Pb₂ZrTiO₆ [No. 99] by r2SCAN → calculated band gap of the nonpolar reference structure 2.67 eV